Computed values

We ran r²SCAN on Ni4Pd2Pt (Cmmm) and found that its interband contribution to ε_2 at 3 eV is 11 and its interband contribution to ε_2 at 5 eV is 5.6. We ran r²SCAN on AgPdSe4 (P2/c) and found that its interband contribution to ε_2 at 3 eV is 12 and its interband contribution to ε_2 at 5 eV is 5.3. We ran r²SCAN on Mg5CuAg6 (Immm) and found that its interband contribution to ε_2 at 0.5 eV is 91, its interband contribution to ε_2 at 0.75 eV is 32, its interband contribution to ε_2 at 1 eV is 11, its interband contribution to ε_2 at 1.25 eV is 5.7, its interband contribution to ε_2 at 1.5 eV is 5.1 and its interband contribution to ε_2 at 2 eV is 8.2. When La2Pd4Sb3As (P-4m2) is calculated with r²SCAN, the interband contribution to ε_2 at 0.5 eV is 68, the interband contribution to ε_2 at 0.75 eV is 44, the interband contribution to ε_2 at 1 eV is 31, the interband contribution to ε_2 at 1.25 eV is 17, the interband contribution to ε_2 at 1.5 eV is 13 and the interband contribution to ε_2 at 2 eV is 15. We ran r²SCAN on SrAl2 (P4/nmm) and found that its interband contribution to ε_2 at 0.5 eV is 13, its interband contribution to ε_2 at 0.75 eV is 11, its interband contribution to ε_2 at 1 eV is 15, its interband contribution to ε_2 at 1.25 eV is 24, its interband contribution to ε_2 at 1.5 eV is 28 and its interband contribution to ε_2 at 2 eV is 34. When Y3P2S (Immm) is calculated with r²SCAN, the interband contribution to ε_2 at 0.5 eV is 3.1, the interband contribution to ε_2 at 0.75 eV is 0.98, the interband contribution to ε_2 at 1 eV is 0.45, the interband contribution to ε_2 at 1.25 eV is 0.25, the interband contribution to ε_2 at 1.5 eV is 0.17 and the interband contribution to ε_2 at 2 eV is 2.1. We ran r²SCAN on Fe15Ni (Pm-3m) and found that its interband contribution to ε_2 at 0.5 eV is 21, its interband contribution to ε_2 at 0.75 eV is 24, its interband contribution to ε_2 at 1 eV is 21, its interband contribution to ε_2 at 1.25 eV is 22, its interband contribution to ε_2 at 1.5 eV is 22 and its interband contribution to ε_2 at 2 eV is 18. When ZrMo5 (C2/m) is calculated with r²SCAN, the interband contribution to ε_2 at 3 eV is 23 and the interband contribution to ε_2 at 5 eV is 16. We ran r²SCAN on Ba2PdCu2 (C2/m) and found that its interband contribution to ε_2 at 0.5 eV is 33, its interband contribution to ε_2 at 0.75 eV is 29, its interband contribution to ε_2 at 1 eV is 23, its interband contribution to ε_2 at 1.25 eV is 17, its interband contribution to ε_2 at 1.5 eV is 14 and its interband contribution to ε_2 at 2 eV is 11. When Mg2Pd2AgZn5 (P4/mbm) is calculated with r²SCAN, the interband contribution to ε_2 at 0.5 eV is 117, the interband contribution to ε_2 at 0.75 eV is 95, the interband contribution to ε_2 at 1 eV is 53, the interband contribution to ε_2 at 1.25 eV is 33, the interband contribution to ε_2 at 1.5 eV is 23 and the interband contribution to ε_2 at 2 eV is 12. We ran r²SCAN on Ga2Sn (I4/mmm) and found that its interband contribution to ε_2 at 0.5 eV is 88, its interband contribution to ε_2 at 0.75 eV is 58, its interband contribution to ε_2 at 1 eV is 39, its interband contribution to ε_2 at 1.25 eV is 37, its interband contribution to ε_2 at 1.5 eV is 44 and its interband contribution to ε_2 at 2 eV is 18. When Y2Ge (Cmcm) is calculated with r²SCAN, the interband contribution to ε_2 at 0.5 eV is 28, the interband contribution to ε_2 at 0.75 eV is 29, the interband contribution to ε_2 at 1 eV is 27, the interband contribution to ε_2 at 1.25 eV is 25, the interband contribution to ε_2 at 1.5 eV is 17 and the interband contribution to ε_2 at 2 eV is 18.